Simulation summary

| Crystal | Symmetry | Case | Theory | Remark | Result |
|---|---|---|---|---|---|
| Ag2 Be1 Ge1 Te4 | I-4 | - | DFT-HSE06 | - | calculated band gap 1.01 eV |
| tetragonal CuGaS2(110)/cubic GeTe(110) interface | - | - | r²SCAN+rVV10 with HSE06 band edges | - | valence offset (film less substrate) -0.966 eV; conduction offset (film less substrate) 0.936 eV |
| Sc5TiIn2 | Amm2 | - | DFT-r2SCAN | - | field gradient Vzz (Ti) 0.87 ×10²¹ V/m²; field gradient's asymmetry (Ti) 0.31; quadrupole coupling size (Ti) 5.19 MHz; highest NQR line (Ti) 1.10 MHz |
| GeSbSe glass (atomic ratio Ge:Sb:Se = 12:34:54) | - | - | r²SCAN+rVV10 | a learned potential made the glass; this method failed its lab check; its conductivities tend to be low | Allen-Feldman thermal conductivity at 300 K 0.156 W/(m K); thermal diffusivity at 300 K 0.118 mm²/s |
| Ta5Pd2 | I4/mmm | +3.6% uniaxial strain along [100], other dimensions held | DFT-r2SCAN | doubtful | energy relative to the unstrained cell 19.15 meV/atom |
| C12H4I4O2S4 | P-1 | at 3 GPa | PET-MAD-S 1.6+D3(BJ) (machine-learned potential) | - | lowest optical phonon at the zone centre (negative if imaginary) 49.70 cm⁻¹ |
| Cu2 Ga1 Sc2 | P4/mbm | +1.2% uniaxial strain along [110] | DFT-r2SCAN | doubtful | density of states within about 0.2 eV of the Fermi level 0.674 states/eV per atom; energy relative to the unstrained cell 0.895 meV/atom |
| F5 Sr2 | Ibam | - | DFT-r2SCAN | has imaginary modes | most imaginary phonon frequency -24 cm-1 |
| RbAgCoCl4 | P21/m | - | r²SCAN+U+rVV10 | - | electron density of states mass 9.7 m_e; effective density of conduction states at 300 K 7.6e+20 per cm³; distance to the next conduction band of its spin 0.13 eV; hole mass 4.0 m_e; hole density of states mass 8.8 m_e; effective density of valence states at 300 K 6.5e+20 per cm³ |
| β-lithium stannate | - | - | DFT-r2SCAN | - | volume 9.9 Å³/atom |
| C12H14CoN4O5Se2 | P-1 | - | r²SCAN+rVV10 | - | hole mass (at 3° from a) 27 m_e |
| Ag1 S7 Si1 Sm3 | P63 | - | DFT-r2SCAN | - | electrons per atom (filled shells, Ag 4d) 9.7; band centre from the valence band top (filled shells, Ag 4d) -3.86 eV; electrons per atom (filled shells, Sm 5d) 1.8; electrons per atom (filled shells, Si 3p) 2.2; electrons per atom (filled shells, S 3p) 4.7; band centre from the valence band top (filled shells, S 3p) -2.39 eV |